Computed values

Crystal, Space group, Functional, Result
MgPt, P213, DFT-r2SCAN, net spin moment 0.00 μ_B/atom
RbCdSnCl5, C2/c, r²SCAN+rVV10, volume 31.9 Å³ per atom
YNi6Ge4, P-6m2, DFT-r2SCAN, ⟨q_Bader⟩(Y) 1.70 e; ⟨q_Bader⟩(Ni) -0.18 e; ⟨q_Bader⟩(Ge) -0.16 e
TiAu2, I4/mmm, DFT-r2SCAN, "n(Ti 3d) per atom summed over filled states 2.9; titanium 3d band centre (filled states only, Fermi level at zero) -2.15 eV; n(Au 5d) per atom summed over filled states 9.6; gold 5d band centre (filled states only, Fermi level at zero) -5.27 eV"